DFT results

B3KS5 (space group P1), gap: G0W0 by the Bethe-Salpeter equation (on r2SCAN's bands) → lowest singlet exciton binding energy from the Bethe–Salpeter equation 0.861 eV, energy of the first bright exciton relative to the lowest singlet exciton 215 meV, energy difference ΔE between the first non-dark singlet state and the lowest singlet state 0.000 meV, total oscillator strength per unit volume of the lowest-energy bright exciton 1.02 per nm³, lowest bright exciton oscillator strength for optimally polarised light 3.1 per nm³, exciton singlet–triplet splitting 224.2 meV
O6SnTa2 (space group C2/c), gap: G0W0 by the Bethe-Salpeter equation (on r2SCAN's bands) → lowest singlet exciton binding energy from the Bethe–Salpeter equation 0.308 eV, energy of the first bright exciton relative to the lowest singlet exciton 165 meV, energy difference ΔE between the first non-dark singlet state and the lowest singlet state 149 meV, exciton singlet–triplet splitting 10.7 meV